Simulation summary

tetragonal Mg3In5 intermetallic (I4/mmm)
functional: r²SCAN
volume of the conventional unit cell (Z = 2): 376.5 Å³

rhombohedral lithium barium manganese nitride (Li3BaMnN3) (R-3)
functional: r²SCAN
volume of the conventional unit cell (hexagonal axes, 48 atoms): 606.7 Å³